At the r2SCAN meta-GGA level, Cs4U2V2O13 (Pmmn, no. 59) shows an elastic constant (C44) of 15.1 GPa, an elastic constant (C55) of 19.5 GPa and an elastic constant (C66) of 19.0 GPa.
According to r2SCAN meta-GGA, ZnGa2GeN4 (Pmn2_1, no. 31) (temperature: 300) has a lattice thermal conductivity in its best direction at 300 K by the Boltzmann equation in r2SCAN of 93.61 W/(m K), a mean lattice thermal conductivity with one isotope of each element at 300 K by the Boltzmann equation in r2SCAN of 98.40 W/(m K), a share of the heat-carrying phonons' scattering that is by four-phonon collisions at 300 K by the Boltzmann equation in r2SCAN of 3.6 %, a free path beyond which half of the heat is carried at 300 K by the Boltzmann equation in r2SCAN of 552.6 nm, a lattice thermal conductivity along a at 300 K by the Boltzmann equation in r2SCAN of 87.95 W/(m K) and a lattice thermal conductivity along b at 300 K by the Boltzmann equation in r2SCAN of 88.68 W/(m K).
At the r²SCAN with HSE06 band edges level, Pd vacancy in PdSeO4 (C2/c) (remark: further charges may be stable) shows a unpaired electrons (charge -1) of 1 and a unpaired electrons (charge -2) of 0.00.
According to r2SCAN meta-GGA, Ba2PN3 (P-1, no. 2) (remark: without LO-TO splitting) has a top optical phonon of 922 cm-1.
According to r2SCAN meta-GGA, a random substitutional alloy of Ta1.25Nb0.75O5 (C2/c, no. 15) has an energy of formation of -3.0 eV/atom.
According to r2SCAN meta-GGA, PdV2S4 (P-1, no. 2) has a shear modulus of 37.6 GPa, a Young's modulus of 95.0 GPa, a Poisson ratio of 0.26, a density of 4.61 g/cm³, a hydrostatic bulk modulus of 56.6 GPa and a universal anisotropy index of 1.8.
At the HSE06 with spin–orbit coupling level, electrons in Sr2AgSbO6 (P21/c) shows a highest power factor over relaxation time (300 K) of 26 ×10¹⁰ W/(m K² s), a highest power factor over relaxation time (600 K) of 35 ×10¹⁰ W/(m K² s) and a highest power factor over relaxation time (900 K) of 40 ×10¹⁰ W/(m K² s).
According to HSE06 with spin–orbit coupling, CuInSiTe4 (I-4, no. 82) has a undoped Seebeck coefficient (900 K) of -115 μV/K.